Ti3TaS8 (space group No. 166) was studied in r2SCAN+rVV10, where its K0 equals 43 GPa. Within r2SCAN+rVV10, the Al(110) [Fm-3m]/ZrB2(10-11) [P6/mmm] interface, coincidence cell 2 is found to have an ideal work of separation (W_sep) of 2.62 J/m^2, a shortest film–substrate distance of 2.17 Å and a Φ(Al) − Φ(ZrB2) of -0.163 eV. Hole transport in GaAl3N4 (space group No. 8) was studied in r2SCAN with spin–orbit coupling, where its S (300 K, doping 1e+18 cm⁻³) equals 567 μV/K, its S (300 K, doping 1e+19 cm⁻³) equals 371 μV/K, its S (300 K, doping 1e+20 cm⁻³) equals 194 μV/K and its S (300 K, doping 1e+21 cm⁻³) equals 98 μV/K. Within DFT-r2SCAN, CaCr2B6 (space group No. 71) is found to have a stiffness coefficient c44 of 187 GPa, a stiffness coefficient c55 of 197 GPa and a stiffness coefficient c66 of 193 GPa. Fe2CoPt9 (space group No. 123) was studied in DFT-r2SCAN, where its orbital-resolved DOS at EF for Fe 3d (eV⁻¹ per Fe atom) equals 0.38, its orbital-resolved DOS at EF for Co 3d (eV⁻¹ per Co atom) equals 0.45 and its orbital-resolved DOS at EF for Pt 5d (eV⁻¹ per Pt atom) equals 0.81. Ca3Rh7Zn2 (space group No. 166) was studied in DFT-r2SCAN, where its mean Bader effective charge QB of Ca equals 1.37 e, its mean Bader effective charge QB of Rh equals -0.65 e and its mean Bader effective charge QB of Zn equals 0.23 e. C18H14N2O (space group No. 15) was studied in r2SCAN+rVV10, where its volume equals 9 Å³/atom. NaCaP (space group No. 216) was studied in N12, where its Voigt–Reuss–Hill shear modulus equals 25.26 GPa, its Hill-averaged Young's modulus equals 63.07 GPa, its second-order elastic constant C11 equals 82.61 GPa, its second-order elastic constant C12 equals 21.39 GPa and its second-order elastic constant C44 equals 22.21 GPa. Within DFT-r2SCAN, Mg2ZnAl3 (space group No. 166) is found to have an imaginary part of the dielectric constant due to interband transitions at 0.5 eV of 104, an imaginary part of the dielectric constant due to interband transitions at 0.75 eV of 74, an imaginary part of the dielectric constant due to interband transitions at 1 eV of 53, an imaginary part of the dielectric constant due to interband transitions at 1.25 eV of 40, an imaginary part of the dielectric constant due to interband transitions at 1.5 eV of 36 and an imaginary part of the dielectric constant due to interband transitions at 2 eV of 27. TiFeRhPt (space group I-4m2) was studied in r2SCAN with spin–orbit coupling, where its magnetic polarization J (spin only) equals 0.63 T. Measurements on unstrained SiC (3C, F-43m) find a smallest direct gap of 6.0 eV (298 K). Within DFT-HSE06, 8H-SiC (+0.5% biaxial strain in the (0001) plane) is found to have a computed minimum direct band gap of 3.878 eV. Within DFT-r2SCAN, Ag3Cu2PuO6 (space group C2/m) is found to have a total magnetic moment per atom of 0.0 μ_B/atom.